Calculated properties

DFT (PBEsol) gives hexagonal CsDyS2 (P63/mmc) a unit-cell volume of 222.7 Å³ and a number of atoms in the cell of 8.

r²SCAN+U gives rhombohedral Li3MgCo4O8 (R-3m) a unit-cell volume (hexagonal axes, Z = 3) of 405.6 Å³ and a volume per atom of 8.450 Å³.